First-principles data

MACE-MPA-0 (machine-learned potential) predicts that MgHf4Zr5 (P4/mmm) has a bulk modulus of 78 GPa. r²SCAN gives ScPt2Sn2 (P21/m) a bulk modulus of 101 GPa. r²SCAN gives Ti2SiAs3 (P-4m2) a bulk modulus of 127 GPa. r²SCAN predicts that Sc2O2(SeO3) (P21/c) has a bulk modulus of 94 GPa. r²SCAN gives TiMnFeGa (F-43m) a bulk modulus of 112 GPa. PET-OMat-S (machine-learned potential) predicts that Ti3Mo2Co (P4/mmm) has a bulk modulus of 167 GPa. r2SCAN+rVV10 predicts that lithium hydrogen tartrate (P21) has a bulk modulus of 28 GPa. r²SCAN predicts that CuIn4SbS8 (R3m) has a bulk modulus of 71 GPa.